{"compound": "Ba5TaSb3O15", "space_group": "P3m1", "system": "on the lattice of Sr5TaSb3O15", "method": "r²SCAN", "avg. NN distance rNN [Å]": 2.069, "average distance from the Ba site to the atoms in its nearest-neighbour shell [Å]": 2.689}
{"compound": "CoPt6Sn", "space_group": "P4/mmm", "system": "+2% biaxial strain in the (001) plane, other dimensions held", "method": "GGA-PBEsol", "avg. NN distance rNN [Å]": 2.754, "minimum first-shell coordination distance d_min of Co [Å]": 2.731, "longest Co bond length in the first coordination shell [Å]": 2.825}
{"compound": "tetragonal Zn4O3Se", "space_group": "I-42m, tetragonal", "system": "at the lattice parameters of Zn4O3S", "method": "GGA-PBEsol", "avg. NN distance rNN [Å]": 2.016, "average of the 4 shortest interatomic distances from the Se site [Å]": 2.336}
{"compound": "beta-indium(II) selenide", "system": "uniaxial [0001] strain of +2%, laterally clamped", "method": "r2SCAN+D3(BJ)", "avg. NN distance rNN [Å]": 2.646, "minimum first-shell coordination distance d_min of Se [Å]": 2.646, "longest Se bond length in the first coordination shell [Å]": 2.646}